Calculated properties

With PET-OMat-S (machine-learned potential), we obtain for ZnNb<sub>2</sub> (I4/mmm) a unit-cell volume (Z = 2) of 103.0 Å³. With r2SCAN meta-GGA, we obtain for Sn<sub>2</sub>InSe<sub>4</sub> (I-42d) a unit-cell volume (Z = 4) of 804.5 Å³. Calculations on TiAl2GaO6 (R3) with MACE-MPA-0 (machine-learned potential) yield a unit-cell volume (hexagonal axes) of 286.3 Å³ and a number of atoms in the cell of 30. With r2SCAN meta-GGA, we obtain for Pt<sub>3</sub>Pd<sub>2</sub>Se<sub>5</sub> (P-43m) a unit-cell volume (Z = 6) of 1193 Å³. Calculations on antiperovskite AuCa<sub>3</sub>N with HSE06 hybrid DFT yield a unit-cell volume of 112.9 Å³, a number of formula units Z of 1 and a volume per atom of 22.57 Å³. Calculations on SnRbTe<sub>2</sub>S (P-1) with DFT (PBEsol) yield a unit-cell volume of 346.6 Å³ and a number of atoms in the cell of 10. With r2SCAN meta-GGA, we obtain for GaRhTh (P-62m) a unit-cell volume (Z = 3) of 182.8 Å³ and a volume per atom of 20.31 Å³. With DFT (PBEsol), we obtain for AlIn<sub>3</sub>P<sub>2</sub>Sb<sub>2</sub> (Pm) a unit-cell volume of 451.3 Å³ and a number of formula units Z of 2. Calculations on orthorhombic perovskite GaHoO<sub>3</sub> with r2SCAN meta-GGA yield a unit-cell volume (20 atoms) of 216.8 Å³. With PET-OMAD-S+D3(BJ) (machine-learned potential), we obtain for Rb2NaBiCl6 (P4/mmm) a unit-cell volume of 307.8 Å³ and a number of formula units Z of 1. With SOGGA, we obtain for Au<sub>4</sub>HfSc (P4/mmm) a unit-cell volume (Z = 1) of 105.8 Å³ and a volume per atom of 17.63 Å³. Calculations on ZnLi<sub>2</sub>SiS<sub>2</sub>Se<sub>2</sub> (C2) with MACE-MPA-0 (machine-learned potential) yield a unit-cell volume (16 atoms) of 338.7 Å³.